DFT results

Q: What does DFT-HSE06 give for Zr4C2SbP in P-6m2?
A: The atomic volume is 16.7 Å3/atom.

Q: What does DFT-r2SCAN give for AlBaGeF in P4/nmm?
A: The C$_{abs}$/V of a small sphere in water (400–700 nm) is 3.3 μm²/μm³ and the C$_{abs}$/V of a small sphere in water (700–1350 nm) is 1.4 μm²/μm³.